BPH4 [P2_12_12_1]
functional: r2SCAN+rVV10
ΔEf: -0.16 eV per atom

Ni2Pt [C2/m]
functional: DFT-r2SCAN
ΔEf: -0.09 eV per atom

Na4AuH3 [Fmmm]
functional: DFT-PBEsol
ΔEf: -0.09 eV per atom

Lu8Te [P-62m]
functional: DFT-r2SCAN
ΔEf: -0.31 eV per atom

ordered In0.5Al0.5S [C2/m]
functional: r2SCAN+rVV10
ΔEf: -0.89 eV per atom

RuCo2Ga3 [P4/mmm]
functional: AM05
remark: doubtful: it includes the strain energy of another functional's geometry
ΔEf: -0.32 eV per atom

KPtUS3 [Cmcm]
functional: DFT-r2SCAN
ΔEf: -1.39 eV per atom

Ag2Cu7 [R-3]
functional: DFT-HSE06
remark: doubtful: it includes the strain energy of another functional's geometry
ΔEf: 0.08 eV per atom

SrLa2Co3O9 [P1]
functional: r2SCAN+U
ΔEf: -2.33 eV per atom

Li2Si6O13 [P-1]
functional: DFT-r2SCAN
ΔEf: -2.92 eV per atom

ScNiRhSi2 [I-4m2]
functional: DFT-r2SCAN
ΔEf: -0.92 eV per atom

ordered BaS0.25Se0.75 [Pmmm]
functional: r2SCAN+D4
remark: doubtful: it includes the strain energy of another functional's geometry
ΔEf: -2.40 eV per atom

wurtzite-stannite Ag2ZnSiS4
functional: DFT-r2SCAN
ΔEf: -0.60 eV per atom

Nb4W3Mo2 [P-3m1]
functional: MACE-MPA-0 (machine-learned potential)
ΔEf: -0.09 eV per atom

SnBiO2Cl [I4mm]
functional: DFT-HSE06
remark: doubtful: it includes the strain energy of another functional's geometry
ΔEf: -1.25 eV per atom

SrZnO2 [R-3m]
functional: DFT (LDA)
ΔEf: -2.27 eV per atom